Computed values

Sn2TeSe3 (Pm) by DFT-HSE06 -> calculated monolayer bandgap Eg 0.56 eV
SbOF (Pbca) by DFT-HSE06 -> calculated monolayer bandgap Eg 4.96 eV
BiTiAsO5 (P-1) by DFT-HSE06 -> calculated monolayer bandgap Eg 4.31 eV
C12H14CaN2O8 (C2/m) by DFT-HSE06 -> calculated monolayer bandgap Eg 4.20 eV
GaSe2 (P-1) by DFT-HSE06 -> calculated monolayer bandgap Eg 1.73 eV
Mg(H2PO4)2·2H2O (P21/c) by r2SCAN+rVV10 -> calculated monolayer bandgap Eg 6.24 eV, calculated minimum vertical band gap of the free-standing layer 6.26 eV
PbSnBr4 (C2/m) by DFT-HSE06 -> calculated monolayer bandgap Eg 3.02 eV
C5H3CuN5O2 (C2/c) by DFT-HSE06 -> calculated monolayer bandgap Eg 2.97 eV
C16H12N2O5Pb (C2/c) by DFT-HSE06 -> calculated monolayer bandgap Eg 2.64 eV
C14H6Ag2N2NiO10 (P-1) by DFT-HSE06 -> calculated monolayer bandgap Eg 3.15 eV
Nb2PdTe6 (C2/m) by r2SCAN+rVV10 -> calculated monolayer bandgap Eg 0.00 eV
Au3F8 (P21/c) by DFT-HSE06 -> calculated monolayer bandgap Eg 2.79 eV
Mn3In2F8 (C2/m) by DFT-HSE06 -> calculated monolayer bandgap Eg 4.60 eV
C11H10Cu2I2N2S (P-1) by DFT-HSE06 -> calculated monolayer bandgap Eg 2.77 eV
Fe(CO3)(SO4) (P-1) by DFT-HSE06 -> calculated monolayer bandgap Eg 2.61 eV